First-principles data

According to r2SCAN, WC-type ZrTe has a bulk modulus of 100 GPa.
According to r2SCAN, ordered CsHg0.75Zn0.25In0.5Al0.5Te3 [C2/c, no. 15] has an energy of formation of -0.75 eV/atom.